Computed values

compound	space group	system	functional	remark	result
Y7Zr8RuN16	P-1	-	r2SCAN	-	B0 215 GPa
Au(111) (Fm-3m) on Y₂O₃(110) (Ia-3)	-	-	r²SCAN+rVV10	-	shortest nearest-neighbour distance across the interface 2.27 Å; interface dipole Δ 1.57 eV
Cl₄F₂K₂Ru	C2/m, no. 12	-	r2SCAN	-	mean local plus induced spin moment per Ru atom 2 Bohr magnetons
Al₄LaSc	R-3m, no. 166	-	r2SCAN	metallic, and in good metals electrons carry most of the heat	Pugh's ratio B/G 1.47; longitudinal elastic wave velocity (vl) 6.13 km s⁻¹; vt 3.66 km s⁻¹; mean acoustic wave velocity 4.05 km s⁻¹; Debye temperature θD 441 K; minimum lattice thermal conductivity κ_min 1.0 W/m-K
CaF₂(111) (Fm-3m)/BaMg₂As₂(0001) (P-3m1) heterointerface	-	-	r²SCAN+rVV10 with HSE06 band edges	-	barrier height for holes going from CaF₂ to BaMg₂As₂ -5.86 eV; barrier height for electrons going from BaMg₂As₂ to CaF₂ 2.06 eV
FeO₈SnSr₄	P4/mmm, no. 123	-	r²SCAN+U	-	ε2^inter(3 eV) 2.7; ε2^inter(5 eV) 0.74
Cd₃S₂Se	Fdd2, no. 43	Li incorporated on the Cd sublattice, Wyckoff 16b, (x, y, z) = (0.01, 0.42, 0.51)	DD-RSH-CAM	further charges may be stable	ε(+/-) − Ev 0.59 eV; Ec − ε(+/-) 1.84 eV
Ag₂AlInSe₄	I-4, no. 82	Se vacancy	HSE06	-	ε(2+/0) − Ev 0.65 eV; Ec − ε(2+/0) 0.96 eV
GaNi₂SbZr₂	I-42d, no. 122	p-type carriers	r²SCAN with spin–orbit coupling	The undoped crystal's own electrons and holes change the coefficient by 10 μV/K or more up to 10¹⁸ per cm³ at 600 K and up to 10²⁰ at 900 K, and the second set's often at heavier doping and lower temperature too. Those values, of which some even have their sign reversed, hang on the gap, and on giving electrons and holes the same relaxation time. HSE06 gives these bands a gap of 0.71 eV	Seebeck coefficient S at T = 300 K and doping concentration 1e+18 cm⁻³ 689 μV K⁻¹; Seebeck coefficient S at T = 300 K and doping concentration 1e+19 cm⁻³ 491 μV K⁻¹; Seebeck coefficient S at T = 300 K and doping concentration 1e+20 cm⁻³ 295 μV K⁻¹; Seebeck coefficient S at T = 300 K and doping concentration 1e+21 cm⁻³ 119 μV K⁻¹
F₈Rb₂Rh	C2/m, no. 12	-	r²SCAN shifted to the HSE06 gap	-	calculated blueshift of the absorption onset from the bandgap 0.23 eV; photon energy hν at the 10 per micron onset of direct absorption 4.35 eV; coefficient of direct absorption for 589 nm light 0.00 per μm
C₇H₇MgNO₆	C2/c, no. 15	-	r²SCAN+rVV10 and r²SCAN	-	band center of the strongest IR absorption 3347 cm^-1; highest infrared intensity among the vibrational modes 3879 km/mol; combined IR intensity of all vibrational modes 13695 km/mol; wavenumber of the highest-lying longitudinal polar phonon 3435 cm^-1
1T-platinum(IV) selenide	P-3m1, no. 164	-	r²SCAN+rVV10	-	one-dimensional rms displacement of Pt atoms at 298 K 0.073 Å; one-dimensional rms displacement of Se atoms at 298 K 0.080 Å